DFT results

When La₄Fe₃IrSi₄ (space group P4̄m2, #115) is calculated with DFT (r2SCAN), the total spin moment per formula unit is 0.17 μB. When inverse Heusler Mn2CoGe (space group F-43m) is calculated with PBEsol+SOC (remark: doubtful), the net moment m per formula unit is 3.00 μB. When Nd(HCO₂)(SO₄)·H₂O (space group P4₁, #76) is calculated with r2SCAN+rVV10 (remark: 4f moments left out), the total magnetic moment is 0.00 μB per formula unit. We ran DFT (r2SCAN) on Mg2Co5B4 (space group Pbam) and found that its net magnetic moment is 3.51 μB per formula unit. When Ba₂CaBi₂ (space group Cmc2₁, #36) is calculated with DFT (r2SCAN), the magnetic moment is 0.00 μB/formula unit. We ran DFT (r2SCAN) on Ti₆ON₂ (space group P4₂/mnm, #136) and found that its net moment m per formula unit is 0.00 μB. We ran DFT (r2SCAN) on FeGe2Se5 (space group C2221) and found that its magnetic moment per formula unit is 0.00 μB. We ran DFT (r2SCAN) on GdAg₆In (space group Fm3̄m, #225) and found that its net moment per formula unit is 0.00 μB. When Rb₂Fe₂Ta₄O₁₃ (space group C2/m, #12) is calculated with PBE+U (remark: another spin order may be lower), the net magnetic moment is 8.00 μB per formula unit. When Fe₅CoNi₄ (space group P4/m, #83) is calculated with DFT (PBEsol), the net magnetic moment is 16.47 μB per formula unit. When Mn5Co6As (space group Immm) is calculated with DFT (r2SCAN), the net moment is 22.00 μB/formula unit. When K₃Mn₂VO₈ (space group P3̄m1, #164) is calculated with PBE+U (remark: another spin order may be lower), the magnetic moment per formula unit is 6.01 μB.